Computed values

## Co₂InZr₂ (P4/mbm, tetragonal)
r2SCAN results
volume scaling exponent of the magnetic moment: 1.32
B: 122 GPa

## BaMg₉Y₂ (R3̄m, rhombohedral)
r2SCAN results
volume scaling exponent of the magnetic moment: 2.83
B: 36.2 GPa

## Ca₃InNi₈ (R3m, rhombohedral)
r2SCAN results
volume scaling exponent of the magnetic moment: 5.16
B: 112 GPa

## Y2Ga2Al (C2/m)
r2SCAN results
volume scaling exponent of the magnetic moment: -0.20
B: 77.7 GPa

## GdRhSi₃ (I4mm, tetragonal)
r2SCAN results
volume scaling exponent of the magnetic moment: 0.00
B: 128 GPa

## Ag3AuF12 (P-1)
r2SCAN results
volume scaling exponent of the magnetic moment: -0.82
B: 19.8 GPa

## Pd₈Pt₂Zn (C2/m, monoclinic)
r2SCAN results
volume scaling exponent of the magnetic moment: 16.8
B: 193 GPa

## Fe2CoPt4Cu (P4mm)
r2SCAN results
volume scaling exponent of the magnetic moment: 0.36
B: 219 GPa